Computed values

r²SCAN predicts that Ba2In6BiSb (barium indium bismuth antimonide) (space group Amm2) has a volume of the unit cell of 653.1 Å³ and a number of formula units Z of 2.